Formula & Space group & Case & Method & Remark & Energy relative to the Pmmm ordering [meV per atom] \\
\hline
NiPdIn$_{2}$ intermetallic & Pmmm, No. 47 & ordered variant in P4/mmm & optB86b-vdW & doubtful: it includes the strain energy of another functional's geometry & 14.65 \\